We ran r²SCAN on Mg₅AgGa₄ (space group P4/mmm, #123) and found that its computed electronic band gap is 0.0 eV.

We ran r²SCAN on Mo₃Si₄ (space group I4/mmm, #139) and found that its net spin moment is 0.0 μB/atom.

When CrPdPt₂ (space group P4/mmm, #123) is calculated with PBEsol, the plasma energy ħω_p per spin is 3.6 eV, the DOS at EF per spin channel is 0.61 per eV per atom, the spin-resolved e–ph coupling parameter, either spin is 0.36 and the λtr (each spin) is 0.40.

We ran HSE06 on Rb₂Li₂CaBr₆ (space group C2/m, #12) and found that its computed electronic band gap is 5.4 eV.

We ran r²SCAN on Ag2SO3 (space group P21/c) and found that its electron effective mass along a direction 10° from [001] is 0.97 mₑ, its me* along b is 3.1 mₑ and its electron mass in a direction 10° away from the perpendicular to the b–c plane is 3.9 mₑ.

When Ba₃Sn₂N₂ (space group P2₁/m, #11) is calculated with r2SCAN+rVV10, the unscreened Drude plasma energy is 2.04 eV, the lowest principal unscreened plasma frequency is 0.52 eV, the lowest-energy plasmon is 10.48 eV, the total solar absorptance of an opaque surface is 68 %, the luminous transmittance of a 10 nm thick film is 48 % and the hyperbolic bandwidth is 0.61 eV.

When Mn₃ZnGa₂ (space group P4/mmm, #123) is calculated with r²SCAN, the mean atomic volume is 14 Å³/atom.

When FePdTeO₆ (space group C2, #5) is calculated with r2SCAN+U shifted to the HSE06 gap, the computed blueshift of the absorption onset from the bandgap is 0.07 eV, the direct absorption onset at α = 10 μm⁻¹ is 1.65 eV, the optical absorption coefficient for vertical transitions at a wavelength of 589 nm is 6.3 per μm and the limiting efficiency of a 0.5-micrometre-thick solar cell based on the direct absorption spectrum is 27.4 %.

When the (100) surface of Ag2GaTe3 (space group Imm2) (slab: large) is calculated with the study of adsorption in BEEF-vdW (on RPBE's structures), the BEEF-vdW ensemble standard deviation of the COOH adsorption energy is 0.23 eV, the BEEF-vdW ensemble standard deviation of the HCOO adsorption energy is 0.26 eV and the spread of the binding energy difference between adsorbed COOH and HCOO across the BEEF-vdW ensemble is 0.13 eV.

We ran a learned potential on a-Si₀.₅₅Ta₀.₄₅O₂.₂₃ and found that its mass density (ρ) is 4.301 g/cm³, its atom density is 63.035 atoms/nm³ and its mean cationic coordination number is 4.545.

We ran r²SCAN on ScIn (space group P4/mmm, #123) and found that its 3d-projected local density of states at the Fermi level per eV per scandium atom is 0.82, its 5s-projected local density of states at the Fermi level per eV per indium atom is 0.020 and its 5p-projected local density of states at the Fermi level per eV per indium atom is 0.17.

When Zr₂NiAl₃ (space group R3̄m, #166) is calculated with r²SCAN, the ε2 at 3 eV excluding the intraband (Drude) term is 15 and the ε2 at 5 eV excluding the intraband (Drude) term is 9.9.

We ran HISS on Ti₂NbTa₂C₅ (space group R3̄m, #166) and found that its average DOS within approximately ±0.4 eV of the Fermi level is 0.221 states/eV per atom.

We ran r2SCAN+D4 on T′-neodymium cuprate (remark: in its own antiferromagnetic order; 4f moments left out) and found that its net spin moment is 0.0 μB/atom.

We ran the RPA on the volume (on r2SCAN's orbitals) on SbO₂(OH) (space group Fdd2, #43) and found that its volume in the random-phase approximation is 13.89 Å³/atom.

We ran PET-MAD-S 1.6 (machine-learned potential) on HfZr₅Si₃ (space group Amm2, #38) and found that its E_f is -0.8 eV atom⁻¹.